At the Boltzmann equation in r²SCAN level, BiMoO4 [P2_1/c] (temperature: 300) shows a mean width of the phonons, as a share of their frequency, in r2SCAN at 300 K of 2.4 % and a share of the lattice thermal conductivity that is tunnelling between modes at 300 K by the Boltzmann equation in r2SCAN of 12.23 %.